r2SCAN meta-GGA run on amorphous In0.09Ge0.23Sb0.05Se0.63 (remark: a learned potential made the glass) finished: static dielectric constant = 12.661
r2SCAN meta-GGA run on amorphous In0.53Al0.25Sn0.22O1.61 (remark: a learned potential made the glass) finished: static dielectric constant = 13.841